First-principles data

* LiPm₂IrO₆ (P2₁/c, monoclinic): r²SCAN volume of the conventional unit cell 237.8 Å³, number of atoms in the cell 20
* Ga₃Sb₂HTe (Cmc2₁, orthorhombic): r2SCAN+D4 unit cell volume 753.5 Å³, number of formula units Z 4
* BaPt (Cmcm, orthorhombic): r2SCAN+rVV10 conventional cell volume 231.0 Å³, number of atoms in the cell 8
* wurtzite AlAs (P63mc): PBE unit cell volume 94.22 Å³, number of formula units Z 2
* hexagonal close-packed niobium: PET-OMat-S (machine-learned potential) unit cell volume (2 atoms) 37.72 Å³, volume per atom 18.86 Å³
* FeV₂O₄ (Fd3̄m, cubic): HSE06+D3 cell volume (Z = 8) 588.6 Å³
* CePtSi (P63/mmc): r²SCAN cell volume V 127.4 Å³, number of atoms in the cell 6, volume per atom 21.23 Å³
* Al₅N₂PAs₂ (R3m, rhombohedral): r²SCAN conventional cell volume (hexagonal axes, Z = 3) 509.7 Å³
* filled skutterudite LaRu₄P₁₂: LDA cell volume V (34 atoms) 510.1 Å³, volume per atom 15.00 Å³
* Y3Se2 (R-3m): r²SCAN volume of the conventional unit cell (hexagonal axes) 398.2 Å³, number of formula units Z 3
* Pt₂In₃Al (Cmmm, orthorhombic): PBEsol volume of the unit cell 491.6 Å³, number of atoms in the cell 24, volume per atom 20.48 Å³
* InSiTe₃ (R3̄, rhombohedral): r2SCAN+rVV10 unit cell volume (hexagonal axes, Z = 6) 939.0 Å³
* Rh₇Ge (P6̄m2, hexagonal): r²SCAN unit-cell volume 110.2 Å³, number of formula units Z 1
* Ti₂NbN₂ (R3m, rhombohedral): PET-OMAD-S (machine-learned potential) unit cell volume (hexagonal axes) 169.6 Å³, number of atoms in the cell 15, volume per atom 11.30 Å³
* HfTiO4 (C2/m): PET-OMat-S (machine-learned potential) unit cell volume (24 atoms) 312.7 Å³
* NaZnAs (P4/nmm): LAK cell volume V 123.3 Å³, number of formula units Z 2